[r²SCAN] hexagonal yttrium sulfofluoride: cell volume (12 atoms) = 237.2 Å³, volume per atom = 19.77 Å³
[vdW-DF-cx] ThSn2O4 (I4/mmm): unit-cell volume = 228.5 Å³, number of formula units Z = 2
[r²SCAN] C7 Ge1 Si6 (I-4m2): cell volume V = 295.4 Å³, number of atoms in the cell = 28, volume per atom = 10.55 Å³
[LDA] Cd2 Hg3 Te6 Zn1 (Cm): volume of the unit cell = 774.2 Å³, number of formula units Z = 2
[r²SCAN+D3(BJ)] Nb1 S8 W3 (Pmm2): cell volume = 218.9 Å³, number of atoms in the cell = 12
[r²SCAN] Pd8 Sb1 Te2 (C2/m): cell volume V = 379.5 Å³, number of formula units Z = 2
[r²SCAN] Au2 Pd1 (P-3m1): unit-cell volume = 49.89 Å³, number of formula units Z = 1
[r²SCAN] Ni5Sn (Cmmm): cell volume = 142.8 Å³, number of formula units Z = 2
[r²SCAN] TaMn2Co3 (Cmmm): unit cell volume (24 atoms) = 305.5 Å³
[r²SCAN] Au2 Cu3 In2 Ni1 (Amm2): volume of the conventional unit cell = 244.3 Å³, number of atoms in the cell = 16
[GGA-PBEsol] Cl4 Cs1 Ge1 Rb1 (I4mm): unit-cell volume = 445.4 Å³, number of formula units Z = 2
[GGA-PBEsol] Ag4 Al3 Ga1 Se4 Te4 (C2): cell volume V (32 atoms) = 861.6 Å³, volume per atom = 26.92 Å³
[r²SCAN] Ge6 Rh4 Sr1 (I-42m): unit cell volume = 393.4 Å³, number of formula units Z = 2
[PET-OMat-S (machine-learned potential)] K3MgCdBiO6 (C2): unit cell volume (Z = 2) = 363.1 Å³
[r²SCAN] Fe1 Ir6 Rh3 (P2₁/m): cell volume (20 atoms) = 277.4 Å³, volume per atom = 13.87 Å³
[r²SCAN] ZrRhAs (Pnma): unit cell volume (Z = 4) = 198.0 Å³
[r²SCAN+rVV10] O6 Si1 Sn1 Zn2 (R3): volume of the conventional unit cell (hexagonal axes) = 291.8 Å³, number of formula units Z = 3
[MACE-MPA-0 (machine-learned potential)] C1 Li1 (P6₃/mmc): cell volume V = 51.63 Å³, number of atoms in the cell = 4, volume per atom = 12.91 Å³
[r²SCAN] Na4PrEr3S8 (R-3m): conventional cell volume (hexagonal axes, Z = 3) = 1096 Å³, volume per atom = 22.84 Å³
[r²SCAN] Rh3 Zn5 (Cmmm): cell volume (16 atoms) = 214.2 Å³
[PET-OMat-S (machine-learned potential)] Mg3SSeTe (P3m1): cell volume = 167.5 Å³, number of formula units Z = 1, volume per atom = 27.92 Å³
[r²SCAN] Mn2CoNi (C2/m): cell volume V (16 atoms) = 163.1 Å³, volume per atom = 10.20 Å³
[r²SCAN+rVV10] MgAl2Te2Se2 (P1): volume of the unit cell (7 atoms) = 200.6 Å³
[SevenNet-l3i5 (machine-learned potential)] LaZrC2 (R-3m): conventional cell volume (hexagonal axes) = 194.9 Å³, number of formula units Z = 3, volume per atom = 16.24 Å³